Computed values

## AuP3 [Pmmn]
r2SCAN meta-GGA results
imaginary part of the dielectric constant due to interband transitions at 3 eV: 17
imaginary part of the dielectric constant due to interband transitions at 5 eV: 7.2